Simulation summary

Sc3Ni2In in P4/mmm; r2SCAN; formation energy: -0.49 eV atom⁻¹
tetragonal MnIr(110) deposited on tetragonal Sm₂O₂Te(102); r2SCAN+rVV10 (remark: this method failed a lab check: work of separation); W_sep: 1.62 J m-2
LaScGa in Cmcm; r2SCAN; average partial charge on lanthanum by Bader partitioning: 1.08 e; average partial charge on scandium by Bader partitioning: 1.07 e; average partial charge on gallium by Bader partitioning: -2.15 e
Bi₂Si₃O₉ in P6₃/m, native bismuth interstitial, in the growth regime where the defect forms most readily; r2SCAN with HSE06 band edges (remark: further charges may be stable); formation energy (EF = Eg/2): 3.27 eV
Pb2SeS3 in Pm; PBEsol; formation energy: -0.27 eV atom⁻¹
wurtzite ZnO in P63mc, Sn on Zn's site next to interstitial H; HSE06 (remark: shallow levels aren't counted); lowest stable charge state q_min: 1 e
SrMg₃Rh in Pm3̄m; r2SCAN; principal component of the electric field gradient at the strontium site: 0.00 ×10²¹ V/m²; principal component of the electric field gradient at the magnesium site: -3.22 ×10²¹ V/m²; Mg-site field-gradient asymmetry parameter: 0.00; absolute value of the nuclear quadrupole coupling constant of magnesium: 15.5 MHz; frequency of the uppermost Mg NQR line: 4.65 MHz; principal component of the electric field gradient at the rhodium site: 0.00 ×10²¹ V/m²
AgCrP2Se6 in C2; r2SCAN+rVV10; net magnetic moment μ: 0.30 Bohr magnetons per atom
AgTiO₃ in P1̄; r2SCAN shifted to the HSE06 gap; 589 nm refractive index along an indicatrix axis inclined at 27° to a: 2.08; refractive index at 589 nm at 37° to the c axis: 2.47; real part of the refractive index at 589 nm with the electric field 18° off the b axis: 2.97
LaMoO4F in C2/m; r2SCAN; band-gap shift per unit pressure: -3.3 meV/GPa; calculated ∂Eg/∂(ln V): 0.20 eV; inverse volume compressibility: 62.1 GPa
Rh₂CuZn in Cm; r2SCAN; bare conduction-electron plasma energy Ep: 4.16 eV; lowest of the three principal unscreened plasma energies: 3.65 eV; −ε′/ε″ (633 nm): 0.10; solar-weighted absorptance of an optically thick sample: 34 %; luminous transmittance of a 10 nm thick film: 16 %; width of the hyperbolic region: 0.00 eV
Fe(110)/ZrSiO₄(101) interface; r2SCAN+rVV10 (remark: this method failed a lab check: a work of adhesion's change between two substrates); W_sep: 1.50 J m-2; metal–substrate work of adhesion Wa (not exceeding 2σ_metal): 1.50 J m-2; wetting angle: 118 deg
Ta₃Ge₅As in C2; PBEsol; min. optical phonon freq. at Γ (imag. as negative): 88.10 cm^-1
CdSnSb2 in I-42d, electrons; r2SCAN+SOC (remark: The undoped crystal's own electrons and holes change the coefficient by 10 μV/K or more up to 10¹⁸ per cm³ at 300 K, up to 10¹⁹ at 600 K and up to 10¹⁹ at 900 K, and the second set's often at heavier doping and lower temperature too. Those values hang on the gap, and on giving electrons and holes the same relaxation time. r2SCAN usually makes a gap too narrow); S (900 K, doping 1e+18 cm⁻³): -122 uV/K; S (900 K, doping 1e+19 cm⁻³): -180 uV/K; S (900 K, doping 1e+20 cm⁻³): -187 uV/K
beta-Si3N4 in P63/m, Al on Si's site next to O on N's site; r2SCAN; binding energy for (Al_Si–O_N)⁰ formed from Al_Si¹⁻ + O_N¹⁺ (> 0 is attractive): 1.32 eV
LaFeTeO₆ in P312; r2SCAN+U; ρ_calc: 5.67 g cm⁻³; formation energy with respect to competing phases: -24 meV per atom
Co3Zn in P-6m2; LDA; density of states within about 0.2 eV of the Fermi energy: 1.047 states/eV per atom; mean magnitude of the group velocity on the Fermi surface: 2.467 10⁵ m/s; electron spin polarization in an energy window around EF: -45.53 %; largest on-site spin moment: 1.478 Bohr magnetons
Hf2Ti2GeSi in P4mm; r2SCAN; mean atomic volume: 17.4 Å³/atom
Ca3Ga2Al4 in C2/m; r2SCAN; PDOS(EF) of calcium 3d orbitals per eV per atom of Ca: 0.30; PDOS(EF) of gallium 4s orbitals per eV per atom of Ga: 0.028; PDOS(EF) of gallium 4p orbitals per eV per atom of Ga: 0.22; PDOS(EF) of aluminum 3p orbitals per eV per atom of Al: 0.25
Pd₃PtAg₄ in Immm; r2SCAN; bare conduction-electron plasma energy Ep: 6.44 eV; lowest of the three principal unscreened plasma energies: 5.70 eV; −ε′/ε″ (633 nm): 0.60; solar-weighted absorptance of an optically thick sample: 32 %; luminous transmittance of a 10 nm thick film: 32 %; width of the hyperbolic region: 0.00 eV
CrSCl, sheet, 180°-twisted bilayer, Cl-on-Cr stacking; LAK (remark: doubtful); E_vac − E_VBM: 7.21 eV
Hf₂CN in R3̄m; r2SCAN, from the optical spectrum; Drude plasma frequency: 6.94 eV
PaI3Cl in C2/m; r2SCAN+rVV10 shifted to the HSE06 gap; direct absorption edge (α = 1 μm⁻¹): 3.33 eV; calculated optical absorption onset relative to Eg: 0.44 eV; direct absorption edge (α = 10 μm⁻¹): 4.62 eV; direct contribution to the absorption coefficient at 589 nm: 0.00 per μm; photovoltaic efficiency limit of a 0.5 μm film from direct optical transitions: 1.2 %
Ba2V2O7 in P-1, Sn on V's site; the study of a defect (r2SCAN, against HSE06's band edges); ΔHf of the defect at EF = E_VBM + Eg/2 in its most favorable growth limit: 2.56 eV